Simulation summary

With r2SCAN, we obtain for Ga2AgYb (space group #62) a nearest neighbours (Ga–Ga) of 2.60 Å, a nearest neighbours (Ag–Ga) of 2.70 Å and a nearest neighbours (Yb–Ga) of 2.99 Å. With r²SCAN+rVV10 with HSE06 band edges, we obtain for Mg on the Na site (Mg_Na) in Mg2Na14Te9 (space group #147) (site 2c at 0 0 0.25, in the growth that favours it most) (remark: further charges may be stable) a formation energy with Fermi level at valence band top (charge +1) of -1.78 eV and a formation energy with Fermi level at valence band top (charge -1) of 5.04 eV. Calculations on Zn3Au2Ag3 (space group #47) with r2SCAN yield a states at Fermi level with spin-orbit coupling of 0.26 per eV per atom. Calculations on Ga4Ba3O9 (space group #166) with rVV10 (remark: doubtful: it includes the strain energy of another functional's geometry) yield a formation energy of -2.28 eV per atom. With r2SCAN, we obtain for Sn replacing Nb (Sn_Nb) in A15 niobium-germanium (1 in 24) a lattice constant a of 5.164 Å, a mean distance from the doped site to its 14 nearest neighbours of 3.068 Å and a change in volume per atom of 0.988 %. Calculations on CoMg2O4 (space group #91) with r²SCAN+U yield a volume of 10.0 Å³ per atom. With r2SCAN, we obtain for AlCu (space group #221) (+2.4% biaxial strain in the (001) plane) a lowest optical phonon at the zone centre (negative if imaginary) of 256.4 cm⁻¹. Calculations on NpTlLiS3 (space group #63) with r2SCAN yield an electron density of states mass of 4.2 m_e, an effective density of conduction states at 300 K of 2.1e+20 per cm³, a distance to the next conduction band of its spin of 0.09 eV, a hole mass of 2.5 m_e, a hole density of states mass of 2.6 m_e and an effective density of valence states at 300 K of 1e+20 per cm³. Calculations on FeAgCaF6 (space group #102) with r²SCAN+U yield a Neel temperature of 3.4 K, a mean field temperature of 4.9 K, a Curie Weiss temperature of -7.0 K, a magnon bandwidth of 0.65 meV, a fastest magnon speed of 0.33 km/s and a slowest magnon speed of 0.21 km/s. Calculations on Fe2TiV3P6O24 (space group #1) with r²SCAN+U yield a volume of 12.1 Å³ per atom. Calculations on AgYBaSTeSe (space group #36) with PBEsol yield a static dielectric constant of 17.1. With r2SCAN, we obtain for Zn9ZrHf2 (space group #166) an elastic constant (C11) of 190 GPa, an elastic constant (C12) of 74.8 GPa, an elastic constant (C13) of 87.3 GPa, an elastic constant (C33) of 194 GPa, an elastic constant (C44) of 73.3 GPa and an elastic constant (C14) of -2.8 GPa. With r2SCAN, we obtain for TmB2C2 (space group #127) a colour CIELAB (L*) of 63, a colour CIELAB (a*) of 16, a colour CIELAB (b*) of 15 and a colour CIELAB (C*) of 22. Calculations on ScRu2 (space group Fd-3m) with r2SCAN yield a Poisson's ratio (Hill average) of 0.407, a longitudinal speed of sound in a polycrystal of 5.514 km/s, a transverse speed of sound in a polycrystal of 2.185 km/s and an elastic Debye temperature of 291.6 K. With r²SCAN with HSE06 band edges, we obtain for the Sr self-interstitial (Sr_i) in SrBa3O4 (space group #65) (remark: further charges may be stable) a transition level below conduction band (+2/+1) of 0.01 eV, a transition level above valence band (+1/0) of 3.40 eV and a transition level below conduction band (+1/0) of 0.00 eV. Calculations on sodium bismuth sulfide (space group #166) with r²SCAN+D4 yield a lowest optical phonon at the zone centre (negative if imaginary) of -81.73 cm⁻¹, a mean electronic relative permittivity of 6.569, a long-wavelength refractive index (mean over directions) of 2.563 and a birefringence (extraordinary less ordinary index) of -0.836. Calculations on FeMnLa2O6 (space group #2) with r²SCAN+U yield a bulk over shear modulus of 2.90, a longitudinal sound speed of 6.06 km/s, a transverse sound speed of 2.94 km/s, a mean sound speed of 3.31 km/s, a Debye temperature of 431 K and a minimum lattice thermal conductivity of 1.3 W/(m K). Calculations on Tl2SrPuCl8 (space group P2/m) with HSE06 yield a calculated band gap of 0.92 eV. Calculations on C replacing O (C_O) in niobium pentoxide (space group #1) (site 1a at 0.44 0.32 0.56) with HSE06 yield a transition level above valence band (+2/+1) of 1.34 eV, a transition level below conduction band (+2/+1) of 1.71 eV, a transition level above valence band (-1/-2) of 1.73 eV and a transition level below conduction band (-1/-2) of 1.32 eV. Calculations on Cd2NaCl5 (space group #63) with r²SCAN+rVV10 yield a calculated band gap of 3.36 eV. With r2SCAN, we obtain for TiFe6Sn6 (space group P6/mmm) a sunlight absorbed by an opaque piece of 44 %, a daylight through a 10 nm film of 21 %, a width of hyperbolic range of 0.00 eV and a mean interband ε2 from 800 to 2500 nm of 42. With MACE-MPA-0 (machine-learned potential), we obtain for scheelite-type calcium molybdate (space group #88) (+3% biaxial strain in the (110) plane) an energy relative to the unstrained cell of 8.458 meV/atom and a mean in-plane stress, positive in tension of 3.107 GPa. Calculations on Ti2SnPb3O9 (space group #123) (at 1.5 GPa) with r2SCAN yield a lattice constant a of 3.985 Å, a lattice constant c of 11.90 Å, a density of 8.613 g/cm³ and a mean distance to the nearest neighbour of 2.128 Å. Calculations on neutral Hf on the Ni site (Hf_Ni) (site 2 of 3) in Ni9Hf2Ca (space group #166) (36-atom cell, from the pure elements) with PET-OMat-S (machine-learned potential) yield a formation energy of -0.53 eV.